Computed values

Ta2NbW2C5 (tantalum niobium tungsten carbide) (R-3m); PBEsol; cell volume V (hexagonal axes) 320.7 Å³; number of atoms in the cell 30
Sr2ZnTeO6 (I4/m); r2SCAN; conventional cell volume (Z = 2) 251.2 Å³; volume per atom 12.56 Å³
AlH2F (P4/mmm); PET-MAD-S 1.6 (machine-learned potential); volume of the unit cell (Z = 1) 40.81 Å³
SnGeC (P3m1); r2SCAN; unit cell volume (12 atoms) 231.0 Å³; volume per atom 19.25 Å³
Hg2SeTe (R3m); RPBE; unit cell volume (hexagonal axes) 423.5 Å³; number of formula units Z 3
ZrCl3 (P63/mcm); r2SCAN0; conventional cell volume (Z = 2) 229.4 Å³
Sr4Sc2TaNbO12 (I4/mmm); PBEsol; volume of the unit cell 526.5 Å³; number of formula units Z 2; volume per atom 13.16 Å³
In5BAs6 (Pm); LDA; volume of the unit cell 294.6 Å³; number of formula units Z 1